Calculated properties

Sc6O (P-31m), (0001) surface, ending in 3 Sc over O by r2SCAN meta-GGA => surface energy σ 1.36 J m⁻²
Ir5 Ti6 V1(1 3 2) surface (Cmmm) by r2SCAN meta-GGA => surface energy σ 2.15 J m⁻²
Al1 Sc3 Zn2(1 1 0) surface (Cmmm) by GGA-PBEsol => surface energy σ 1.62 J m⁻²
TaIr (Pmma), (100) surface, 13.7 Å film by HSE06 hybrid DFT (remark: doubtful: it includes the strain energy of another functional's geometry) => surface energy σ 2.37 J m⁻²
Mn3Al5 (I4/mmm), (114) surface, ending in Mn3Al5 over Mn3Al5 by r2SCAN meta-GGA => surface energy σ 1.32 J m⁻²
Zr6Ti12O (R-3m), (01-11) surface by r2SCAN meta-GGA => surface energy σ 1.85 J m⁻²
Ba1 Pd1 Sr3(1 0 0) surface (I4mm), 12.1 Å film by r2SCAN+SOC (remark: doubtful: it includes the strain energy of another functional's geometry) => surface energy σ 0.39 J m⁻²
Cl6 Li1 Rb1 Sn1(11-20) surface (P312), 9.7 Å film by HSE12 (remark: doubtful: it includes the strain energy of another functional's geometry) => surface energy σ 0.21 J m⁻²
O1 Sb2 Te2(0 0 1) surface (P4/nmm) by r2SCAN+rVV10 (remark: perhaps lowered by a distortion) => surface energy σ 0.22 J m⁻²
Cd1 Mg1 Se2(11-20) surface (R-3m), 5.9 Å film by MACE-MPA-0 (machine-learned potential) => surface energy σ 0.54 J m⁻²
C1 Zr3(10-17) surface (R-3m) by r2SCAN meta-GGA => surface energy σ 1.70 J m⁻²
O3 Pb1 Rb2(1 1 0) surface (Cmc21) by r2SCAN+rVV10 => surface energy σ 0.47 J m⁻²
S1 Te2 Zn3(1 0 -4) surface (P21) by r2SCAN meta-GGA => surface energy σ 0.30 J m⁻²
O1 Te3 Zn4(1 0 0) surface (P-43m) by r2SCAN meta-GGA => surface energy σ 0.22 J m⁻²
Nb1 O4 Tc1(1 3 0) surface (Pbcn) by r2SCAN meta-GGA => surface energy σ 1.34 J m⁻²
As2 Ca1 Co2(1 0 3) surface (I4/mmm) by r2SCAN meta-GGA => surface energy σ 0.80 J m⁻²
La1 Mg2 Ni2(1 0 0) surface (C2/m), terminated by a half-occupied layer of La, with Mg beneath by r2SCAN meta-GGA => surface energy σ 1.03 J m⁻²
C1 Se1 Ti3(0 1 0) surface (Cmcm) by r2SCAN meta-GGA => surface energy σ 0.98 J m⁻²
iron(III) oxide(1 0 0) surface (Pnnm) by r2SCAN meta-GGA => surface energy σ 1.07 J m⁻² [experimental value: Fe2O3 (haematite, R-3c): mean surface energy 1.357 J/m² (surface free energy in vacuo)]
Ba2CuScO4 (P4/mmm), (210) surface by r2SCAN+U+rVV10 => surface energy σ 1.17 J m⁻²
LiCaFeN2 (P3m1), (01-11) surface by r2SCAN meta-GGA (remark: may be polar) => surface energy σ 0.87 J m⁻²
Cd3 Si5 Sr4(11-22) surface (P-6m2) by r2SCAN meta-GGA (remark: perhaps lowered by a distortion) => surface energy σ 0.81 J m⁻²
Au1 Pd1 Sb2(10-10) surface (P-3m1), 14.7 Å film by MS-B86bl (remark: doubtful: it includes the strain energy of another functional's geometry) => surface energy σ 0.54 J m⁻²
Al2 Sn1 Ti5(1 0 0) surface (Fmmm) by r2SCAN meta-GGA => surface energy σ 1.71 J m⁻²